Compound	Space group	Theory	Enthalpy of formation [eV/atom]
Cs₄Rb₃NaCl₈	R3̄m, #166	r²SCAN+rVV10	-2.24
Y₄Ru₂Rh	R3̄m, #166	r2SCAN	-0.42
C17H15NO5	P-1	r²SCAN+rVV10	-0.04
HfZrMnCu	F4̄3m, #216	r2SCAN	-0.02
KClF	I4/mmm, #139	r2SCAN	-2.02
Ti₄TaN₄	I4/m, #87	r2SCAN	-1.70
Cs2VI5Br	I4mm	r2SCAN	-1.33
BaAu₂P₄	I4/mmm, #139	PBEsol	-0.42
TiV₃(PO₄)₆	R3, #146	r²SCAN+U	-2.50
V₂Cu	P3̄m1, #164	PET-OMat-S (machine-learned potential)	0.18
Mg₂Pt₂Ga	C2/c, #15	r2SCAN	-0.81
Ba₂Pt₄AuAs₃	P4̄m2, #115	r2SCAN	-0.73
stringhamite (CaCuSiO₄·H₂O)	-	r2SCAN	-2.10
Fr₂AgPbF₆	Fm3̄m, #225	r2SCAN	-2.36
KNa₂Au₃Sb₂	R3̄m, #166	LDA	-0.37
Fr₂PdF₆	Fm3̄m, #225	SCAN+rVV10	-2.39
Rb₃CePu₂S₆	C2/m, #12	r²SCAN+rVV10	-2.01
Ca2MnBiO6	C2/m	PBEsol	-2.10
LaNi₂Al₁₀	Cmcm, #63	r2SCAN	-0.36
chloroform	Pnma, #62	r²SCAN+rVV10	-0.35
Ra₂TiTaO₆	I4/mmm, #139	r²SCAN+U	-3.29
Ca₂S₃O₃	C2, #5	r²SCAN+D3(BJ)-ATM	-1.61
URhGa	P6̄2m, #189	r2SCAN	-0.69
Mg₂YIn₃	Cmmm, #65	MACE-MPA-0 (machine-learned potential)	-0.29